Ir2N [P-3m1] by r2SCAN+rVV10 -> volume of the conventional unit cell (6 atoms) 73.02 Å³
Ag2AlIO6 [R3] by r²SCAN -> unit-cell volume (hexagonal axes) 378.3 Å³, number of atoms in the cell 30
RbH [P63/mmc] by PBE -> cell volume V 132.2 Å³, number of formula units Z 2
KNa2As [R3m] by r²SCAN -> volume of the unit cell (hexagonal axes) 384.6 Å³, number of atoms in the cell 12
Cs2SnO3 [Cmcm] by r²SCAN -> unit cell volume 512.9 Å³, number of formula units Z 4
CaMgGaN [Pmmn] by r2SCAN+rVV10 -> volume of the conventional unit cell 145.8 Å³, number of formula units Z 2
InBSb2 [R3m] by PBE -> cell volume V (hexagonal axes, Z = 3) 321.7 Å³
Al2O3 [P3121] by LDA -> cell volume 178.3 Å³, number of atoms in the cell 15, volume per atom 11.89 Å³
TaAg [P4/nmm] by r²SCAN -> cell volume 70.87 Å³, number of formula units Z 2, volume per atom 17.72 Å³
fluorite CdF2 [Fm-3m] by PET-MAD (a learned potential that was trained on r2SCAN), at its own relaxed structure and not DFT's -> cell volume V 156.0 Å³, number of formula units Z 4
CaSnO3 [Imma] by LDA -> unit cell volume 247.7 Å³, number of atoms in the cell 20
BiGa3Se2Te4 [R3m] by rev-vdW-DF2 -> cell volume V (hexagonal axes) 805.0 Å³, number of atoms in the cell 30, volume per atom 26.83 Å³
TaVSe2 [R-3m] by LDA (remark: doubtful) -> volume of the unit cell (hexagonal axes) 189.9 Å³, number of formula units Z 3
PbSn2ZnS4 [Cm] by r2SCAN+rVV10+SOC -> cell volume V 397.8 Å³, number of atoms in the cell 16
germanium antimonide [Fm-3m] by LDA -> volume of the unit cell 186.0 Å³, number of formula units Z 4
zinc tellurite [Pnma] by MACE-MPA-0 (machine-learned potential) -> cell volume (20 atoms) 252.4 Å³
CaIrGa2Al2 [Pmma] by r²SCAN -> volume of the conventional unit cell (Z = 2) 219.8 Å³
calcium bromide chloride [P2/m] by PBE -> cell volume V 211.0 Å³, number of atoms in the cell 6
InAl5N6 [R32] by PET-OMAD-S+D3(BJ) (machine-learned potential) -> volume of the unit cell (hexagonal axes, 36 atoms) 375.8 Å³
KPbO2 [R-3m] by r2SCAN+rVV10 -> volume of the unit cell (hexagonal axes) 201.7 Å³, number of formula units Z 3, volume per atom 16.81 Å³
Fe2Zn2OF6 [Fd-3m] by PBE+U -> unit-cell volume 1055 Å³, number of atoms in the cell 88
BaSrCa2O4 [Cmmm] by HSE06 -> volume of the conventional unit cell 267.1 Å³, number of atoms in the cell 16
WVS2Se2 [P-6m2] by PBE+D3(BJ) -> cell volume (6 atoms) 109.6 Å³, volume per atom 18.27 Å³
ordered W0.5Mo0.5N [P3m1] by PBEsol -> volume of the unit cell (4 atoms) 46.10 Å³